Simulation summary

* rhombohedral Th2Fe7: DFT-r2SCAN Fermi-level density of states 0.76 per eV per atom
* LaInAl in Immm: DFT-r2SCAN Fermi-level density of states 0.49 per eV per atom